First-principles data

| Formula | Space group | Functional | Remark | Result |
|---|---|---|---|---|
| HgBeTe₂ | Pna2₁, #33 | r²SCAN | signs depend on the cell's orientation | SHG coefficient d33 -120 pm/V; SHG coefficient d32 51.9 pm/V; SHG coefficient d31 36.9 pm/V |
| Be₂Ge₂AsP₃ | C2, #5 | r²SCAN | signs depend on the cell's orientation | SHG coefficient d16 29.3 pm/V; SHG coefficient d14 -22.7 pm/V; SHG coefficient d23 -22.1 pm/V; SHG coefficient d22 2.45 pm/V |
| defect chalcopyrite mercury gallium telluride | I4̄, #82 | r²SCAN | signs depend on the cell's orientation | SHG coefficient d14 139 pm/V; SHG coefficient d31 -31.3 pm/V |
| ditantalum pentoxide (Ta₂O₅) | C2, #5 | r²SCAN | signs depend on the cell's orientation | SHG coefficient d23 -6.58 pm/V; SHG coefficient d16 -3.22 pm/V; SHG coefficient d22 2.13 pm/V; SHG coefficient d14 1.26 pm/V |
| GaAl₃P₄ | P4̄3m, #215 | r²SCAN | signs depend on the cell's orientation | SHG coefficient d14 22.3 pm/V |
| LiP5 | Pna21 | r²SCAN | signs depend on the cell's orientation | SHG coefficient d33 11.8 pm/V; SHG coefficient d31 0.73 pm/V; SHG coefficient d32 0.51 pm/V |
| Li2TaNbO6 | R3 | r²SCAN | signs depend on the cell's orientation | SHG coefficient d33 -18.9 pm/V; SHG coefficient d31 -4.41 pm/V; SHG coefficient d11 0.45 pm/V; SHG coefficient d22 -0.04 pm/V |
| Cu₃NbTeSe₃ | R3m, #160 | r²SCAN | signs depend on the cell's orientation | SHG coefficient d33 21.6 pm/V; SHG coefficient d31 -13.6 pm/V; SHG coefficient d22 -5.38 pm/V |
| KNdSiS₄ | P2₁, #4 | r²SCAN | signs depend on the cell's orientation | SHG coefficient d22 2.77 pm/V; SHG coefficient d16 -1.79 pm/V; SHG coefficient d23 -1.51 pm/V; SHG coefficient d14 0.51 pm/V |
| ZnGaAlS₄ | I4̄, #82 | r²SCAN | signs depend on the cell's orientation | SHG coefficient d14 11.2 pm/V; SHG coefficient d31 -1.42 pm/V |
| lithium trihydrogen selenite (Li(H₂SeO₃)(HSeO₃)) | Pc, #7 | r²SCAN | signs depend on the cell's orientation | SHG coefficient d33 -1.55 pm/V; SHG coefficient d11 0.60 pm/V; SHG coefficient d31 0.35 pm/V; SHG coefficient d13 0.33 pm/V; SHG coefficient d32 0.23 pm/V; SHG coefficient d12 -0.15 pm/V |
| beryllium polyphosphate (BeP₂O₆) | C222₁, #20 | r²SCAN | signs depend on the cell's orientation | SHG coefficient d14 0.27 pm/V |